Ni5Fe2Co in Cmmm by PET-OMat-S (machine-learned potential) => ΔE_f -0.1 eV per atom
SnNpLi2Cl8 in P-1 by r2SCAN+rVV10 => ΔE_f -1.9 eV per atom
PbCaBa2Te4 in P2/m by rSCAN (remark: doubtful: it includes the strain energy of another functional's geometry) => ΔE_f -1.6 eV per atom
HfZrPtSe6 in Cm by r2SCAN+rVV10 => ΔE_f -1.1 eV per atom
VHfTaS6 in R3 by r2SCAN+D3(BJ) (remark: doubtful: it includes the strain energy of another functional's geometry) => ΔE_f -1.4 eV per atom
Mg2ZnCdSSe3 in Cm, 1 + 1 superlattice by DFT (r2SCAN) => ΔE_f -1.2 eV per atom
KLiMoO4·H2O in Pbca by DFT (r2SCAN) => ΔE_f -1.9 eV per atom
RbIBr6 in R-3m by DFT (r2SCAN) => ΔE_f -0.7 eV per atom
ZrSeS2 in P2_1/m by r2SCAN+rVV10 => ΔE_f -1.3 eV per atom
RaK4Cl6 in Cmcm by r2SCAN+rVV10 => ΔE_f -2.4 eV per atom
AgNaP2O6 in C2/c by DFT (r2SCAN) => ΔE_f -2.0 eV per atom
CuMoAsS in R3m by r2SCAN+rVV10 => ΔE_f -0.4 eV per atom